KTlGa$_{2}$O$_{4}$ (R$\bar{3}$, #148); r2SCAN; unit cell volume (hexagonal axes): 742.1 Å³; number of atoms in the cell: 48; volume per atom: 15.46 Å³
La$_{3}$B$_{2}$N$_{3}$ (P2/m, #10); r2SCAN; unit cell volume (8 atoms): 126.4 Å³; volume per atom: 15.80 Å³
Hg$_{2}$SO$_{4}$ (P2/c, #13); LDA; unit cell volume (14 atoms): 221.8 Å³
ScSb$_{3}$Te$_{6}$ (P$\bar{3}$m1, #164); r2SCAN+rVV10; unit cell volume (Z = 1): 312.9 Å³
Ti2ZrGeO8 (I-42m); MACE-MPA-0 (machine-learned potential); unit cell volume: 255.5 Å³; number of atoms in the cell: 24
InGa$_{3}$O$_{6}$ (R32, #155); GFN1-xTB (tight binding); unit cell volume (hexagonal axes): 660.6 Å³; number of atoms in the cell: 60
HgGaAlSe3Te (P1); r2SCAN; unit cell volume (7 atoms): 195.3 Å³
beta-brass (CuZn) (Pm-3m); PBE; unit cell volume (Z = 1): 26.20 Å³; volume per atom: 13.10 Å³
VCr$_{3}$B$_{8}$ (P6/mmm, #191); r2SCAN; unit cell volume (Z = 1): 93.76 Å³
Ta$_{3}$NbCo$_{4}$P$_{4}$ (Pm, #6); r2SCAN; unit cell volume: 150.1 Å³; number of formula units Z: 1
TaCu$_{4}$Al$_{5}$ (P4/mmm, #123); PET-OMat-S (machine-learned potential) (remark: doubtful: it relaxed to a cell whose proportions differ from the given one's by over 8%); unit cell volume (10 atoms): 139.7 Å³
ZnNiGe$_{2}$O$_{6}$ (R3, #146); r2SCAN+U; unit cell volume (hexagonal axes): 292.5 Å³; number of atoms in the cell: 30; volume per atom: 9.750 Å³
zinc blende CdTe (F$\bar{4}$3m, #216); PBEsol (remark: doubtful); unit cell volume: 273.7 Å³; number of formula units Z: 4; volume per atom: 34.21 Å³
NaInO$_{2}$ (R$\bar{3}$m, #166); r2SCAN+D4; unit cell volume (hexagonal axes): 147.1 Å³; number of atoms in the cell: 12
Ag$_{3}$BiTe$_{4}$ (Pmn2$_{1}$, #31); PBEsol; unit cell volume: 519.0 Å³; number of atoms in the cell: 16
Sn3Ge3Si2 (P3m1); r2SCAN; unit cell volume: 211.7 Å³; number of atoms in the cell: 8; volume per atom: 26.47 Å³
In$_{3}$AlPSb$_{3}$ (R3m, #160); r2SCAN; unit cell volume (hexagonal axes): 749.7 Å³; number of atoms in the cell: 24
Ca2Au3InAl4 (P-4m2); PET-OMat-S (machine-learned potential); unit cell volume (10 atoms): 211.8 Å³
CuSc3As2Te2 (P-4m2); HSE06; unit cell volume: 236.0 Å³; number of atoms in the cell: 8
NbW (Cmmm, #65); PBE; unit cell volume: 67.56 Å³; number of formula units Z: 2
Ca$_{3}$In$_{2}$P$_{4}$ (Pnnm, #58); r2SCAN; unit cell volume: 431.8 Å³; number of formula units Z: 2
Pb$_{2}$SeTe (P3m1, #156); PBE; unit cell volume: 163.7 Å³; number of formula units Z: 1
LiSrP (P$\bar{6}$m2, #187); r2SCAN; unit cell volume (3 atoms): 67.51 Å³
ScAu$_{2}$Ga$_{4}$ (R$\bar{3}$m, #166); PBEsol; unit cell volume (hexagonal axes): 370.2 Å³; number of formula units Z: 3